Simulation summary

## BaBi2Al4O12 in I4/m, No. 87
DFT-r2SCAN results
vibrational entropy at 50 K: 23 J/(mol K)
vibrational entropy at 100 K: 72 J/(mol K)
vibrational entropy at 200 K: 196 J/(mol K)
vibrational entropy at 298 K: 314 J/(mol K)
vibrational entropy at 600 K: 589 J/(mol K)
vibrational entropy at 1000 K: 817 J/(mol K)

## Al4TaNb3O16 in P2
r²SCAN, quasi-harmonic to first order, at constant pressure, with the electrons' part, if any results
C_P (r²SCAN, T = 300 K): 425 J/(mol K)

## a-Zr–B (62 at.% Zr and 38 at.% B)
DFT-r2SCAN results
remark: a learned potential made the glass
vibrational entropy at 300 K: 3.13 k_B per atom
zero point energy E_ZP: 52.9 meV/atom

## Ba2YbWO6 in P-1
r²SCAN+U results
energy above the convex hull: 0.0 meV/atom
D(E_F): 0.28 per eV per atom
unrenormalized Sommerfeld coefficient γ_0: 6.6 mJ/(mol K²)
crystallographic density D_x: 8.19 g/cm3
N(E_F) including spin-orbit coupling: 0.32 per eV per atom

## FeB-type TiSi in Pnma, +6.75% shear strain between [001] and [010]
PBEsol+DMFT results
electronic specific heat coefficient: 1.394 mJ/(mol K²)

## Hg2Ta2O7 in Fd-3m, No. 227
r²SCAN, harmonic, at constant volume results
r2SCAN harmonic phonon heat capacity at 298 K: 222 J/(mol K)

## NaNbB4 in P6/mmm, No. 191
DFT-r2SCAN results
energy above the convex hull: 21 meV/atom
atomization energy per atom: 5.80 eV atom⁻¹
D(E_F): 0.06 per eV per atom
unrenormalized Sommerfeld coefficient γ_0: 0.90 mJ/(mol K²)
crystallographic density D_x: 4.27 g/cm3

## MgGaAl6 in Amm2, No. 38
DFT-r2SCAN results
energy above the convex hull: 66 meV/atom
atomization energy per atom: 3.24 eV atom⁻¹
D(E_F): 0.33 per eV per atom
unrenormalized Sommerfeld coefficient γ_0: 6.24 mJ/(mol K²)
crystallographic density D_x: 3.19 g/cm3

## FeSi-type chromium monogermanide (CrGe), +0.75% axial strain in the [111] direction
PBEsol+DMFT results
electronic specific heat coefficient: 13.496 mJ/(mol K²)

## Ni6PdPt2 in P42/mnm, No. 136
DFT-r2SCAN results
energy above the convex hull: 20 meV/atom
atomization energy per atom: 4.88 eV atom⁻¹
D(E_F): 0.93 per eV per atom
unrenormalized Sommerfeld coefficient γ_0: 19.80 mJ/(mol K²)
crystallographic density D_x: 12.77 g/cm3
formation enthalpy with spin-orbit coupling: -0.058 eV atom⁻¹

## CuMn2O6 in P-31m, No. 162
r²SCAN+U+rVV10 results
energy above the convex hull: 223 meV/atom
D(E_F): 0.21 per eV per atom
unrenormalized Sommerfeld coefficient γ_0: 4.41 mJ/(mol K²)
crystallographic density D_x: 4.94 g/cm3

## Mo3Cr in Fm-3m
DFT-r2SCAN results
energy above the convex hull: 116 meV/atom
atomization energy per atom: 4.98 eV atom⁻¹
D(E_F): 0.48 per eV per atom
unrenormalized Sommerfeld coefficient γ_0: 4.56 mJ/(mol K²)
crystallographic density D_x: 9.56 g/cm3

## Sr2RhAu3Ge4 in P-4m2, No. 115
DFT-r2SCAN results
energy above the convex hull: 57 meV/atom
atomization energy per atom: 4.02 eV atom⁻¹
D(E_F): 0.46 per eV per atom
unrenormalized Sommerfeld coefficient γ_0: 10.9 mJ/(mol K²)
crystallographic density D_x: 9.24 g/cm3
formation enthalpy with spin-orbit coupling: -0.557 eV atom⁻¹

## BeCN2 in Cmc21, No. 36
r²SCAN, harmonic, at constant volume results
r2SCAN harmonic phonon heat capacity at 298 K: 42.8 J/(mol K)

## MnNp2N3 in Immm, No. 71
DFT-r2SCAN results
energy above the convex hull: 0.0 meV/atom
atomization energy per atom: 5.79 eV atom⁻¹
D(E_F): 0.30 per eV per atom
unrenormalized Sommerfeld coefficient γ_0: 4.20 mJ/(mol K²)
crystallographic density D_x: 12.08 g/cm3
formation enthalpy with spin-orbit coupling: -1.397 eV atom⁻¹

## LaTiPO in P4/nmm, No. 129
DFT-r2SCAN results
energy above the convex hull: 53 meV/atom
atomization energy per atom: 6.03 eV atom⁻¹
D(E_F): 0.48 per eV per atom
unrenormalized Sommerfeld coefficient γ_0: 4.52 mJ/(mol K²)
crystallographic density D_x: 5.14 g/cm3